At the DFT-HSE06 level, Sr$_{3}$La$_{4}$O$_{9}$ (space group Cc) shows a magnetic moment of 0.00 μB/formula unit. At the DFT-PBEsol level, CoAg$_{5}$ (space group P4/mmm) (remark: another spin order may be lower) shows a magnetic moment of 1.75 μB per formula unit. At the r2SCAN+U level, Cs$_{2}$NaFeF$_{6}$ (space group Fm$\bar{3}$m) shows a net moment of 0.00 μB per formula unit. At the DFT-r2SCAN level, Sr$_{4}$MgTe$_{5}$ (space group I4) shows a net moment of 0.00 μB/formula unit. According to r2SCAN+rVV10, GeSe$_{2}$ (space group P4$_{2}$/nmc) has a magnetic moment of 0.00 μB per formula unit. At the r2SCAN+rVV10 level, La3AlCl3 (space group Pm-3m) shows a total spin moment of 0.00 μB/formula unit. At the DFT-r2SCAN level, KNa2Mn2O4 (space group Cmcm) (remark: another spin order may be lower) shows a magnetic moment of 7.00 μB/formula unit. According to r2SCAN+U, BaMnO$_{2}$I (space group Cmcm) has a total spin moment of 0.00 μB per formula unit.